At the r²SCAN+rVV10 and r²SCAN level, InPSe3S [No. 1] (remark: signs depend on the cell's orientation) shows a piezo coefficient d31 of 5.7 pC/N, a piezo coefficient d32 of -4.0 pC/N, a piezo coefficient d33 of -2.6 pC/N, a piezo coefficient d34 of 0.4 pC/N, a piezo coefficient d35 of 3.7 pC/N and a piezo coefficient d36 of -11.5 pC/N.

According to r2SCAN meta-GGA, YMgCuP2 [P3m1] (remark: signs depend on the cell's orientation) has a piezo coefficient d15 of -8.0 pC/N, a piezo coefficient d22 of 2.6 pC/N, a piezo coefficient d31 of -9.4 pC/N and a piezo coefficient d33 of 40.8 pC/N.

At the r²SCAN+U and HSE06 level, SrLaMo2O8 [I-4] (remark: signs depend on the cell's orientation) shows a piezo coefficient d14 of -6.5 pC/N, a piezo coefficient d15 of -1.2 pC/N, a piezo coefficient d31 of -5.4 pC/N and a piezo coefficient d36 of 10.6 pC/N.

According to r2SCAN meta-GGA, FeSi4P4 [No. 1] (remark: signs depend on the cell's orientation) has a piezo coefficient d11 of 1.4 pC/N, a piezo coefficient d12 of 0.0 pC/N, a piezo coefficient d13 of -0.7 pC/N, a piezo coefficient d14 of -0.1 pC/N, a piezo coefficient d15 of 0.3 pC/N and a piezo coefficient d16 of -0.2 pC/N.

According to r²SCAN+rVV10 and r²SCAN, the magnesium mercury selenide Mg3HgSe4 [No. 31] (remark: signs depend on the cell's orientation) has a piezo coefficient d15 of -14.3 pC/N, a piezo coefficient d24 of -13.9 pC/N, a piezo coefficient d31 of -4.5 pC/N, a piezo coefficient d32 of -4.6 pC/N and a piezo coefficient d33 of 8.6 pC/N.

According to r²SCAN+rVV10 and r²SCAN, CaGeSe2 [No. 6] (remark: signs depend on the cell's orientation) has a piezo coefficient d31 of 0.8 pC/N, a piezo coefficient d32 of 3.5 pC/N, a piezo coefficient d33 of 2.1 pC/N and a piezo coefficient d35 of 2.2 pC/N.

At the r2SCAN meta-GGA level, CuBSeS [No. 9] (remark: signs depend on the cell's orientation) shows a piezo coefficient d11 of -0.9 pC/N, a piezo coefficient d12 of -0.3 pC/N, a piezo coefficient d13 of 0.7 pC/N, a piezo coefficient d15 of 0.4 pC/N, a piezo coefficient d24 of -0.4 pC/N and a piezo coefficient d26 of 0.9 pC/N.

At the r2SCAN meta-GGA level, Cu2CdSiSe3S [No. 8] (remark: signs depend on the cell's orientation) shows a piezo coefficient d11 of -0.1 pC/N, a piezo coefficient d12 of 0.2 pC/N, a piezo coefficient d13 of 0.2 pC/N, a piezo coefficient d15 of -5.3 pC/N, a piezo coefficient d24 of 6.5 pC/N and a piezo coefficient d26 of 1.3 pC/N.

According to r2SCAN meta-GGA, aluminium monoxycarbide [No. 115] (remark: signs depend on the cell's orientation) has a piezo coefficient d15 of 1.2 pC/N and a piezo coefficient d31 of 2.1 pC/N.

At the r2SCAN meta-GGA level, Mg4B6O12S [No. 217] (remark: signs depend on the cell's orientation) shows a piezo coefficient d14 of 4.6 pC/N.

According to r2SCAN meta-GGA, SrGeS2 [No. 6] (remark: signs depend on the cell's orientation) has a piezo coefficient d11 of 7.2 pC/N, a piezo coefficient d12 of -8.0 pC/N, a piezo coefficient d13 of 0.1 pC/N, a piezo coefficient d15 of -6.2 pC/N, a piezo coefficient d24 of -9.4 pC/N and a piezo coefficient d26 of -6.1 pC/N.

At the r2SCAN meta-GGA level, samarium triformate [No. 160] (remark: signs depend on the cell's orientation) shows a piezo coefficient d15 of -6.4 pC/N, a piezo coefficient d22 of 3.8 pC/N, a piezo coefficient d31 of 0.4 pC/N and a piezo coefficient d33 of -3.0 pC/N.

According to r²SCAN+U and HSE06, the lanthanum iron iridium oxide LaFeIrO6 [No. 149] (remark: signs depend on the cell's orientation) has a piezo coefficient d14 of -11.7 pC/N and a piezo coefficient d22 of -1.7 pC/N.

According to r2SCAN meta-GGA, the strontium scandium gallium oxide Sr2ScGaO5 [No. 46] (remark: signs depend on the cell's orientation) has a piezo coefficient d15 of -8.4 pC/N, a piezo coefficient d24 of -1.7 pC/N, a piezo coefficient d31 of -5.5 pC/N, a piezo coefficient d32 of -1.1 pC/N and a piezo coefficient d33 of 3.4 pC/N.

According to r2SCAN meta-GGA, zinc(II) sulfide [No. 156] (remark: signs depend on the cell's orientation) has a piezo coefficient d15 of 2.8 pC/N, a piezo coefficient d22 of 0.0 pC/N, a piezo coefficient d31 of 0.9 pC/N and a piezo coefficient d33 of -1.6 pC/N.

At the r2SCAN meta-GGA level, the titanium nickel gallium antimonide Ti2Ni2GaSb [No. 122] (remark: signs depend on the cell's orientation) shows a piezo coefficient d14 of 4.7 pC/N and a piezo coefficient d36 of 5.3 pC/N.